Simulation summary

Q: What does r²SCAN give for Rh8Zn5B4 in #65?
A: The plasma frequency is 3.88 eV, the rms Fermi velocity is 5.61 ×10⁵ m/s, the resistivity times mean free path is 19.3 ×10⁻¹⁶ Ω m², the lowest plasma frequency is 2.77 eV, the highest plasma frequency is 4.88 eV and the resistivity times mean free path along best axis is 12.2 ×10⁻¹⁶ Ω m².

Q: What does r²SCAN give for CaLaAg4 in F-43m?
A: The plasma frequency is 3.87 eV, the rms Fermi velocity is 4.67 ×10⁵ m/s and the resistivity times mean free path is 15.8 ×10⁻¹⁶ Ω m².

Task: estimate the r²SCAN result for Ba2Ir2In3Sn in #8.
Answer: plasma frequency 3.16 eV, rms Fermi velocity 4.82 ×10⁵ m/s, resistivity times mean free path 24.9 ×10⁻¹⁶ Ω m², lowest plasma frequency 2.55 eV, highest plasma frequency 3.57 eV and resistivity times mean free path along best axis 20.0 ×10⁻¹⁶ Ω m²

Task: estimate the r²SCAN result for Cu5Sn2S7 in #9.
Answer: plasma frequency 1.50 eV, rms Fermi velocity 2.09 ×10⁵ m/s, resistivity times mean free path 49.3 ×10⁻¹⁶ Ω m², lowest plasma frequency 1.40 eV, highest plasma frequency 1.58 eV and resistivity times mean free path along best axis 46.9 ×10⁻¹⁶ Ω m²

Q: What does r²SCAN give for YCu11Zn in #12?
A: The plasma frequency is 5.26 eV, the rms Fermi velocity is 6.40 ×10⁵ m/s, the resistivity times mean free path is 12.1 ×10⁻¹⁶ Ω m², the lowest plasma frequency is 4.31 eV, the highest plasma frequency is 5.71 eV and the resistivity times mean free path along best axis is 10.5 ×10⁻¹⁶ Ω m².

Task: estimate the r²SCAN result for Au2HfGa in #139.
Answer: plasma frequency 5.84 eV, rms Fermi velocity 7.52 ×10⁵ m/s, resistivity times mean free path 11.5 ×10⁻¹⁶ Ω m², lowest plasma frequency 5.31 eV, highest plasma frequency 6.77 eV and resistivity times mean free path along best axis 8.27 ×10⁻¹⁶ Ω m²

Task: estimate the r²SCAN result for NiAu6 in C2/m.
Answer: plasma frequency 5.45 eV, rms Fermi velocity 6.62 ×10⁵ m/s, resistivity times mean free path 12.5 ×10⁻¹⁶ Ω m², lowest plasma frequency 4.49 eV, highest plasma frequency 5.95 eV and resistivity times mean free path along best axis 10.8 ×10⁻¹⁶ Ω m²

Task: estimate the r²SCAN result for Ba2In2Sn in C2/m.
Answer: plasma frequency 2.06 eV, rms Fermi velocity 4.03 ×10⁵ m/s, resistivity times mean free path 48.6 ×10⁻¹⁶ Ω m², lowest plasma frequency 1.02 eV, highest plasma frequency 2.97 eV and resistivity times mean free path along best axis 23.3 ×10⁻¹⁶ Ω m²

Q: What does r²SCAN give for TaV4Mo5 in #123?
A: The plasma frequency is 7.38 eV, the rms Fermi velocity is 7.01 ×10⁵ m/s, the resistivity times mean free path is 6.79 ×10⁻¹⁶ Ω m², the lowest plasma frequency is 6.84 eV, the highest plasma frequency is 7.64 eV and the resistivity times mean free path along best axis is 6.33 ×10⁻¹⁶ Ω m².

Task: estimate the r²SCAN result for BaPd2BiAs in P21/m.
Answer: plasma frequency 4.03 eV, rms Fermi velocity 5.57 ×10⁵ m/s, resistivity times mean free path 18.3 ×10⁻¹⁶ Ω m², lowest plasma frequency 1.54 eV, highest plasma frequency 4.86 eV and resistivity times mean free path along best axis 12.8 ×10⁻¹⁶ Ω m²

Q: What does r²SCAN give for La2Co2Zn3 in #12?
A: The plasma frequency is 2.20 eV, the rms Fermi velocity is 2.54 ×10⁵ m/s, the resistivity times mean free path is 28.5 ×10⁻¹⁶ Ω m², the lowest plasma frequency is 1.75 eV, the highest plasma frequency is 2.54 eV and the resistivity times mean free path along best axis is 23.3 ×10⁻¹⁶ Ω m².

Task: estimate the r²SCAN result for Sc6AsP2Se3 in #12.
Answer: plasma frequency 3.68 eV, rms Fermi velocity 5.15 ×10⁵ m/s, resistivity times mean free path 19.7 ×10⁻¹⁶ Ω m², lowest plasma frequency 2.94 eV, highest plasma frequency 4.05 eV and resistivity times mean free path along best axis 16.8 ×10⁻¹⁶ Ω m²

Task: estimate the r²SCAN result for CaPtZnGe2 in #119.
Answer: plasma frequency 4.98 eV, rms Fermi velocity 7.68 ×10⁵ m/s, resistivity times mean free path 15.9 ×10⁻¹⁶ Ω m², lowest plasma frequency 4.96 eV, highest plasma frequency 4.99 eV and resistivity times mean free path along best axis 15.1 ×10⁻¹⁶ Ω m²

Q: What does r²SCAN give for YAuGa in Pnma?
A: The plasma frequency is 4.00 eV, the rms Fermi velocity is 5.70 ×10⁵ m/s, the resistivity times mean free path is 18.6 ×10⁻¹⁶ Ω m², the lowest plasma frequency is 3.71 eV, the highest plasma frequency is 4.51 eV and the resistivity times mean free path along best axis is 15.0 ×10⁻¹⁶ Ω m².

Task: estimate the r²SCAN result for Y2AuGe2 in P4/mbm.
Answer: plasma frequency 3.76 eV, rms Fermi velocity 5.25 ×10⁵ m/s, resistivity times mean free path 19.4 ×10⁻¹⁶ Ω m², lowest plasma frequency 3.56 eV, highest plasma frequency 3.86 eV and resistivity times mean free path along best axis 18.1 ×10⁻¹⁶ Ω m²

Q: What does r²SCAN give for Co5PdS8 in #216?
A: The plasma frequency is 1.44 eV, the rms Fermi velocity is 1.83 ×10⁵ m/s, the resistivity times mean free path is 51.7 ×10⁻¹⁶ Ω m² and the spin polarisation of current is 84 %.

Q: What does r²SCAN give for VCrAlC in #164?
A: The plasma frequency is 2.60 eV, the rms Fermi velocity is 2.09 ×10⁵ m/s, the resistivity times mean free path is 16.8 ×10⁻¹⁶ Ω m², the lowest plasma frequency is 1.18 eV, the highest plasma frequency is 3.08 eV and the resistivity times mean free path along best axis is 12.2 ×10⁻¹⁶ Ω m².

Task: estimate the r²SCAN result for YAgZnGa2 in #119.
Answer: plasma frequency 5.96 eV, rms Fermi velocity 8.84 ×10⁵ m/s, resistivity times mean free path 13.1 ×10⁻¹⁶ Ω m², lowest plasma frequency 5.42 eV, highest plasma frequency 6.93 eV and resistivity times mean free path along best axis 9.68 ×10⁻¹⁶ Ω m²

Task: estimate the r2SCAN+rVV10 result for Y8AsTe4S3 in R-3m.
Answer: plasma frequency 2.87 eV, rms Fermi velocity 5.49 ×10⁵ m/s, resistivity times mean free path 35.5 ×10⁻¹⁶ Ω m², lowest plasma frequency 1.72 eV, highest plasma frequency 3.30 eV and resistivity times mean free path along best axis 27.4 ×10⁻¹⁶ Ω m²

Q: What does r²SCAN give for Sr2RhAgC in #123?
A: The plasma frequency is 4.22 eV, the rms Fermi velocity is 7.05 ×10⁵ m/s, the resistivity times mean free path is 20.0 ×10⁻¹⁶ Ω m², the lowest plasma frequency is 2.12 eV, the highest plasma frequency is 6.66 eV and the resistivity times mean free path along best axis is 8.18 ×10⁻¹⁶ Ω m².

Task: estimate the r²SCAN result for Zr5FePt2 in #55.
Answer: plasma frequency 2.62 eV, rms Fermi velocity 2.31 ×10⁵ m/s, resistivity times mean free path 18.1 ×10⁻¹⁶ Ω m², lowest plasma frequency 2.33 eV, highest plasma frequency 3.07 eV and resistivity times mean free path along best axis 14.0 ×10⁻¹⁶ Ω m²

Task: estimate the r²SCAN result for Zr5Sn3 in #193.
Answer: plasma frequency 2.46 eV, rms Fermi velocity 3.41 ×10⁵ m/s, resistivity times mean free path 29.5 ×10⁻¹⁶ Ω m², lowest plasma frequency 2.10 eV, highest plasma frequency 3.07 eV and resistivity times mean free path along best axis 20.1 ×10⁻¹⁶ Ω m²

Q: What does r²SCAN give for SrMg9Ga2 in I41/amd?
A: The plasma frequency is 3.29 eV, the rms Fermi velocity is 4.38 ×10⁵ m/s, the resistivity times mean free path is 21.8 ×10⁻¹⁶ Ω m², the lowest plasma frequency is 3.08 eV, the highest plasma frequency is 3.68 eV and the resistivity times mean free path along best axis is 18.5 ×10⁻¹⁶ Ω m².

Task: estimate the r²SCAN result for PdIn8Sn2 in C2/m.
Answer: plasma frequency 5.85 eV, rms Fermi velocity 9.37 ×10⁵ m/s, resistivity times mean free path 14.2 ×10⁻¹⁶ Ω m², lowest plasma frequency 4.78 eV, highest plasma frequency 6.39 eV and resistivity times mean free path along best axis 12.3 ×10⁻¹⁶ Ω m²